With RPBE, we obtain for Ni a cell volume V of 44.68 Å³, a number of atoms in the cell of 4 and a volume per atom of 11.17 Å³.

Calculations on Mg$_4$SiGeO$_8$ (space group F$\bar{4}$3m) with MACE-MPA-0 (machine-learned potential) yield a unit cell volume of 568.1 Å³, a number of formula units Z of 4 and a volume per atom of 10.14 Å³.